Crystal & Symmetry & System & Theory & Minimum optical phonon frequency ω_min at the Γ point (imaginary modes negative) [1/cm] \\
\hline
ordered In0.8Ga0.2P0.8Sb0.2 & Imm2 & at 3 GPa & GFN1-xTB (tight binding) & -36.22 \\
ordered In0.8Ga0.2As0.2Sb0.8 & Imm2 & +1.2% biaxial strain in the (001) plane & DFT (PBEsol) & 33.69 \\
CsCl-type CoSi & Pm-3m & +6.75% shear strain between [001] and [110] & PET-OMat-S (machine-learned potential) & 194.6 \\
LaHBrI & R3m & - & SevenNet-l3i5+D3(BJ) (machine-learned potential) & 68.58 \\